Simulation summary

* HfNb₅C₄ [C2/m, no. 12]: r²SCAN density 8.59 g/cm³, energy above competing phases 70 meV/atom, cohesive energy 7.55 eV/atom, states at Fermi level 0.37 per eV per atom
* InTe [Fm3̄m, no. 225]: r2SCAN+rVV10 density 6.79 g/cm³, cohesive energy 2.97 eV/atom, states at Fermi level 0.445 per eV per atom; vs expt.: InTe (I4/mcm): density = 6.29 g/cm³ (298 K)
* SiAs4S4 [I-4]: r2SCAN+rVV10 density 3.39 g/cm³, energy above competing phases 74 meV/atom, cohesive energy 3.51 eV/atom
* YZrSiO₄(PO₄) [I4̄m2, no. 119]: r²SCAN density 4.47 g/cm³, energy above competing phases 27 meV/atom, cohesive energy 6.72 eV/atom